CsZnTiCl6 (C2) by r²SCAN+U+rVV10 => mean Bader charge (Cs) 0.90 e, mean Bader charge (Zn) 1.24 e, mean Bader charge (Ti) 1.94 e, mean Bader charge (Cl) -0.68 e
SrRhAs (I41md, No. 109) by r2SCAN => mean Bader charge (Sr) 1.41 e, mean Bader charge (Rh) -0.70 e, mean Bader charge (As) -0.71 e
TaPd5Al (P4/mmm, No. 123) by r2SCAN => mean Bader charge (Ta) 1.61 e, mean Bader charge (Pd) -0.72 e, mean Bader charge (Al) 1.97 e
NiTcO2 (C2/m, No. 12) by r²SCAN+U => mean Bader charge (Ni) 0.91 e, mean Bader charge (Tc) 1.33 e, mean Bader charge (O) -1.12 e